DFT results

* La2CuFeO6 (space group P21/c): r2SCAN+U electron density of states mass 1.7 m_e, effective density of conduction states at 300 K 5.4e+19 per cm³, distance to the next conduction band of its spin 0.00 eV, distance to the conduction bottom of the other spin 1.68 eV, hole mass 0.63 m_e, hole density of states mass 1.1 m_e
* MnGa2O4 (space group #82): r2SCAN+U electron density of states mass 0.35 m_e, effective density of conduction states at 300 K 5.3e+18 per cm³, distance to the next conduction band of its spin 2.47 eV, hole mass 16 m_e, hole density of states mass 14 m_e, effective density of valence states at 300 K 1.3e+21 per cm³
* NpSbBr6 (space group #5): r2SCAN+rVV10 electron density of states mass 11 m_e, effective density of conduction states at 300 K 9.1e+20 per cm³, distance to the next conduction band of its spin 0.05 eV, hole density of states mass 14 m_e, effective density of valence states at 300 K 1.4e+21 per cm³, distance to the next valence band of its spin 0.10 eV
* LiAl(SO4)2 (space group C2/m): DFT (r2SCAN) electron density of states mass 0.60 m_e, effective density of conduction states at 300 K 1.2e+19 per cm³, distance to the next conduction band 1.43 eV, hole mass 2.1 m_e, hole density of states mass 2.4 m_e, effective density of valence states at 300 K 9.4e+19 per cm³
* CuHfF6 (space group #12): DFT (r2SCAN) electron density of states mass 32 m_e, effective density of conduction states at 300 K 4.5e+21 per cm³, distance to the next conduction band of its spin 4.05 eV, hole mass 41 m_e, hole density of states mass 18 m_e, effective density of valence states at 300 K 2e+21 per cm³
* Li2HgS2 (space group #12): DFT (r2SCAN) electron density of states mass 0.65 m_e, effective density of conduction states at 300 K 1.3e+19 per cm³, distance to the next conduction band 0.27 eV, hole mass 1.3 m_e, hole density of states mass 2.4 m_e, effective density of valence states at 300 K 9.2e+19 per cm³
* C15H18ClNO (space group #2): r2SCAN+rVV10 electron density of states mass 4.9 m_e, effective density of conduction states at 300 K 2.7e+20 per cm³, distance to the next conduction band 0.00 eV, hole mass 17 m_e, hole density of states mass 8.7 m_e, effective density of valence states at 300 K 6.4e+20 per cm³
* La6CrGe2S14 (space group #1): DFT (r2SCAN) electron density of states mass 3.6 m_e, effective density of conduction states at 300 K 1.7e+20 per cm³, distance to the next conduction band of its spin 0.00 eV, hole mass 35 m_e, hole density of states mass 11 m_e, effective density of valence states at 300 K 8.7e+20 per cm³